Computed values

HgGe2Sn2Te5 (Imm2) by LDA => E_f -0.13 eV atom⁻¹
cubic silicon diphosphide by B3LYP => E_f 0.03 eV atom⁻¹
rubidium barium tin antimonide Rb₂BaSnSb₂ (Pmc2₁) by r2SCAN+rVV10 => E_f -0.73 eV atom⁻¹
HgAlGaSe₂Te₂ (C2) by PBEsol => E_f -0.43 eV atom⁻¹
CoAu₃Al₄ intermetallic (P-3m1) by PET-OMat-S (machine-learned potential) => E_f -0.33 eV atom⁻¹
strontium niobium tin oxide Sr₃NbSn₂O₉ (P-3m1) by vdW-DF-cx (remark: doubtful: it includes the strain energy of another functional's geometry) => E_f -2.55 eV atom⁻¹
manganese iron rhodium germanide MnFeRhGe (F-43m) by MACE-MPA-0 (machine-learned potential) => E_f -0.26 eV atom⁻¹
V₅Pd intermetallic (C2/m) by WC (remark: doubtful: it includes the strain energy of another functional's geometry) => E_f -0.13 eV atom⁻¹